DFT results

Within SevenNet-l3i5 (machine-learned potential), AgScOS (I-4m2) is found to have a volume of the unit cell of 259.3 Å³ and a number of formula units Z of 4.

LaSbTe4 (P4mm) was studied in r²SCAN+D4, where its volume of the unit cell equals 191.6 Å³ and its number of atoms in the cell equals 6.

GaInO3 (R3c) was studied in r2SCAN, where its volume of the unit cell (hexagonal axes) equals 329.7 Å³ and its number of formula units Z equals 6.

Al4AuCuCo4Ir2Mn4 (I-42m) was studied in PBEsol, where its volume of the unit cell (Z = 2) equals 400.8 Å³.

MnCsAsO4 (Pnma) was studied in PBE+U, where its volume of the unit cell equals 590.0 Å³ and its number of formula units Z equals 4.

Au2Sb (P63/mmc) was studied in r2SCAN, where its volume of the unit cell (6 atoms) equals 131.4 Å³.

In2TeS4 (C2/m) was studied in LDA, where its volume of the unit cell (Z = 2) equals 339.4 Å³.

CdHfO3 (R-3) was studied in HSE06, where its volume of the unit cell (hexagonal axes) equals 395.6 Å³ and its number of formula units Z equals 6.

Within r2SCAN, AgRuBa2C (P4/mmm) is found to have a volume of the unit cell (Z = 1) of 133.4 Å³.

Within rev-vdW-DF2, RhRbSe2 (R3m) is found to have a volume of the unit cell (hexagonal axes) of 289.1 Å³, a number of formula units Z of 3 and a volume per atom of 24.09 Å³.

Within r2SCAN, CuCo2La6 (Immm) is found to have a volume of the unit cell of 988.2 Å³ and a number of formula units Z of 4.

Within PET-OMAD-S (machine-learned potential), Ti6ZnSn (P-6m2) is found to have a volume of the unit cell (Z = 1) of 132.5 Å³.

Within PBEsol, Zn3S2Se (P63mc) is found to have a volume of the unit cell (Z = 2) of 243.4 Å³.

Al3RuFe2 (P4/mmm) was studied in PBEsol (remark: doubtful: it relaxed to a cell whose proportions differ from the given one's by over 8%), where its volume of the unit cell (Z = 1) equals 72.78 Å³.

Co4Pd4Fe (C2/m) was studied in PET-OMat-S (machine-learned potential), where its volume of the unit cell (18 atoms) equals 237.3 Å³.

O'3-sodium nickel oxide was studied in MS2, where its volume of the unit cell equals 78.00 Å³ and its number of formula units Z equals 2.

Within rigid-ion Morse (force field), ordered Ba0.5Sr0.5TiO3 (Cm) (remark: doubtful) is found to have a volume of the unit cell (20 atoms) of 249.0 Å³.

Nb2TaP3 (Immm) was studied in r2SCAN, where its volume of the unit cell (Z = 2) equals 195.1 Å³ and its volume per atom equals 16.25 Å³.

Within PBEsol, CdPt5Pd2 (I4/mmm) is found to have a volume of the unit cell (Z = 2) of 243.7 Å³.

Within PET-OMat-S (machine-learned potential), WTa (I41/amd) is found to have a volume of the unit cell of 273.1 Å³ and a number of atoms in the cell of 16.

Within r²SCAN+U+rVV10, Co2BiYSe5 (P21/m) is found to have a volume of the unit cell (18 atoms) of 477.9 Å³ and a volume per atom of 26.55 Å³.

Within PBEsol, normal spinel magnesium orthotitanate is found to have a volume of the unit cell (56 atoms) of 587.9 Å³ and a volume per atom of 10.50 Å³.

Within r2SCAN, CaGeAs2 (I-42d) is found to have a volume of the unit cell (Z = 4) of 410.7 Å³.

zinc-blende copper(I) chloride (F-43m) was studied in r2SCAN, where its volume of the unit cell (8 atoms) equals 153.3 Å³.

ordered Rb0.5Na0.5LiO (Pmn21) was studied in PBEsol, where its volume of the unit cell (12 atoms) equals 188.4 Å³ and its volume per atom equals 15.70 Å³.

K3B6O10Br (R3m) was studied in r2SCAN, where its volume of the unit cell (hexagonal axes, Z = 3) equals 784.8 Å³.

Within PBEsol, CaSrTe2 (P4/mmm) is found to have a volume of the unit cell of 134.8 Å³ and a number of formula units Z of 1.

Within PBEsol, cadmium metastannate (P21/m) is found to have a volume of the unit cell (10 atoms) of 150.1 Å³.

cubic BaSnO3 (Pm-3m) was studied in MACE-MPA-0 (machine-learned potential), where its volume of the unit cell (Z = 1) equals 73.24 Å³ and its volume per atom equals 14.65 Å³.

Fe12SbO32P7 (P1) was studied in r²SCAN+U, where its volume of the unit cell (52 atoms) equals 620.9 Å³ and its volume per atom equals 11.94 Å³.

Within PBE+D3, ZnCaCs2Br6 (Fm-3m) is found to have a volume of the unit cell of 1362 Å³ and a number of formula units Z of 4.

Within GAM, cadmium oxide (P63/m) is found to have a volume of the unit cell of 253.6 Å³ and a number of atoms in the cell of 12.